compound & space group & method & result \\
\hline
hexagonal Nb$_{2}$GaC & P6$_{3}$/mmc & MACE-MPA-0 (machine-learned potential) & unit cell volume (8 atoms) 118.2 Å³ \\
rhombohedral PtMnO$_{2}$ & R$\bar{3}$m & SevenNet-0 (machine-learned potential) & unit cell volume (hexagonal axes) 144.8 Å³; number of atoms in the cell 12; volume per atom 12.07 Å³ \\
orthorhombic Nb$_{2}$ZrTaW$_{4}$Si$_{4}$ & Amm2 & hybrid DFT (HSE06) & unit cell volume (24 atoms) 370.1 Å³ \\
tetragonal C$_{14}$H$_{24}$FeKN$_{8}$ & I4/m & r2SCAN+rVV10 & unit cell volume 895.7 Å³; number of formula units Z 2; volume per atom 9.330 Å³ \\
cubic NaTa$_{2}$O$_{6}$ & Fd$\bar{3}$m & DFT (PBE) & unit cell volume (Z = 8) 1171 Å³; volume per atom 16.27 Å³ \\
ScZr4TiSi4 & P4/m & MS1 & unit cell volume (Z = 1) 182.9 Å³ \\
tetragonal BaCa$_{3}$Pd & I4mm & hybrid DFT (HSE06) & unit cell volume (Z = 2) 409.0 Å³ \\
monoclinic Mg$_{4}$Cu$_{3}$AgAl$_{4}$ & P2/m & DFT (r2SCAN) & unit cell volume (12 atoms) 194.3 Å³ \\
rhombohedral CaSnTe$_{2}$ & R$\bar{3}$m & r2SCAN+rVV10 & unit cell volume (hexagonal axes) 389.9 Å³; number of atoms in the cell 12 \\
orthorhombic InHg$_{3}$O$_{2}$ & Pmma & DFT (PBE) & unit cell volume 277.2 Å³; number of atoms in the cell 12 \\
orthorhombic SbAsSe$_{3}$ & Pnma & r2SCAN+D4 & unit cell volume (20 atoms) 520.0 Å³; volume per atom 26.00 Å³ \\
cubic MnRhPtZn & F$\bar{4}$3m & DFT (PBEsol) & unit cell volume (Z = 4) 217.3 Å³; volume per atom 13.58 Å³ \\
ScInGa2N4 & P3m1 & DFT (PBEsol) & unit cell volume 104.7 Å³; number of formula units Z 1; volume per atom 13.09 Å³ \\
cubic TaB & Fm$\bar{3}$m & MS-PBEl & unit cell volume 95.87 Å³; number of atoms in the cell 8; volume per atom 11.98 Å³ \\
orthorhombic RbKAuBr$_{4}$ & Pmmm & rSCAN & unit cell volume (7 atoms) 251.7 Å³ \\
orthorhombic BaMg & Imma & DFT (r2SCAN) & unit cell volume 328.6 Å³; number of formula units Z 4 \\